Computed values

| compound | symmetry | functional | L* | a* value | b* value | colour coordinate C* (CIELAB) |
|---|---|---|---|---|---|---|
| Au1 Ta1 Ti2 | P4/mmm | DFT-r2SCAN | 78 | 1 | 5 | 5 |